Calculated properties

## Sr₂Pb₃O₈ (C2/m, monoclinic)
hybrid DFT (HSE06) results
cell volume (Z = 2): 422.5 Å³

## Hg₂PbP₂ (Cmcm, orthorhombic)
PET-OMAD-S (machine-learned potential) results
unit cell volume: 465.9 Å³
number of formula units Z: 4